Q: What does r²SCAN+rVV10 give for Zn2Y5Te2 (space group Cmce)?
A: The average Bader volume of Y is 18.3 Å³, the average Bader volume of Zn is 31.9 Å³ and the average Bader volume of Te is 41.2 Å³.

Q: What does HSE06 give for RuBr2Cl2 (space group Cmmm)?
A: The calculated bandgap is 1.8 eV.

Q: What does r2SCAN give for Ti2HfN3 (space group P21/m)?
A: The lowest optical phonon frequency at Γ (imaginary shown as negative) is 120.6 1/cm.

Task: estimate the r2SCAN result for Na7O2Br3 (space group I4/mmm).
Answer: electric field gradient Vzz at O 0.36 ×10²¹ V/m², EFG asymmetry parameter η at the O site 0.00, abs(CQ) for O 0.221 MHz and position of the highest-frequency peak in the oxygen NQR spectrum 0.066 MHz